Calculated properties

RhAuGe2 (space group P-3m1)
functional: r²SCAN
net spin moment: 0.00 μB/atom